According to r2SCAN+rVV10, Tl<sub>4</sub>SnS<sub>4</sub> [P2<sub>1</sub>/c, No. 14] has a formation energy relative to the convex hull of 0.0 meV/atom, a cohesive energy of the solid of 3.30 eV/atom, a mass per unit volume of 6.96 g/cm3 and a formation energy with SOC of -0.435 eV/atom. Experimentally, it has a density of 6.9 g/cm³.

At the r²SCAN level, CaBeF<sub>4</sub> [I4<sub>1</sub>/amd, No. 141] shows a formation energy relative to the convex hull of 0.0 meV/atom, a cohesive energy of the solid of 5.47 eV/atom and a mass per unit volume of 2.89 g/cm3.

At the r2SCAN+rVV10 level, (NO<sub>2</sub>)BiF<sub>6</sub> [Cmmm, No. 65] shows a formation energy relative to the convex hull of 0.0 meV/atom, a cohesive energy of the solid of 3.32 eV/atom, a mass per unit volume of 4.52 g/cm3 and a formation energy with SOC of -1.435 eV/atom.

According to r2SCAN+rVV10, TeSe [P1, No. 1] has a formation energy relative to the convex hull of 2 meV/atom, a cohesive energy of the solid of 2.62 eV/atom, a mass per unit volume of 5.69 g/cm3 and a formation energy with SOC of -0.015 eV/atom.

According to r²SCAN, SrSn(PO<sub>4</sub>)<sub>2</sub> [C2/m, No. 12] has a formation energy relative to the convex hull of 0.0 meV/atom, a cohesive energy of the solid of 5.46 eV/atom, a mass per unit volume of 4.12 g/cm3 and a formation energy with SOC of -2.574 eV/atom. When SrSn(PO4)2 (C2/c) is measured, the density is 4.146 g/cm³ (single crystal, 298 K, X-ray density, single-crystal X-ray diffraction).

According to r2SCAN+U+rVV10, KAgCoCl<sub>6</sub> [C2, No. 5] has a formation energy relative to the convex hull of 77 meV/atom and a mass per unit volume of 2.92 g/cm3.

According to r²SCAN, Ba<sub>2</sub>Nd<sub>2</sub>Cu<sub>2</sub>Ti<sub>2</sub>O<sub>11</sub> [P4/mmm, No. 123] (remark: 4f levels left out) has a formation energy relative to the convex hull of 0.0 meV/atom, a mass per unit volume of 6.61 g/cm3 and a total magnetization excluding 4f moments of 0.00 μB per formula unit.

According to r²SCAN, La<sub>2</sub>AuS<sub>4</sub> [P2<sub>1</sub>/c, No. 14] has a formation energy relative to the convex hull of 40 meV/atom, a cohesive energy of the solid of 5.10 eV/atom, a mass per unit volume of 6.16 g/cm3 and a formation energy with SOC of -1.802 eV/atom.

According to r²SCAN, Sr2(O2)F2 [C2/m] has a formation energy relative to the convex hull of 22 meV/atom, a cohesive energy of the solid of 4.98 eV/atom and a mass per unit volume of 4.38 g/cm3.

According to r2SCAN+rVV10, RbNaAgBi [P21/m] has a formation energy relative to the convex hull of 13 meV/atom, a cohesive energy of the solid of 2.28 eV/atom, a mass per unit volume of 5.48 g/cm3 and a formation energy with SOC of -0.348 eV/atom.

According to r2SCAN+rVV10, ordered K<sub>0.5</sub>Li<sub>0.5</sub>PaS<sub>3</sub> [R3, No. 146] has a formation energy relative to the convex hull of 73 meV/atom, a cohesive energy of the solid of 5.16 eV/atom, a mass per unit volume of 4.56 g/cm3 and a formation energy with SOC of -1.695 eV/atom.

According to r2SCAN+rVV10, KBiGa2I6 [R3] has a formation energy relative to the convex hull of 119 meV/atom, a cohesive energy of the solid of 2.44 eV/atom, a mass per unit volume of 4.59 g/cm3 and a formation energy with SOC of -0.581 eV/atom.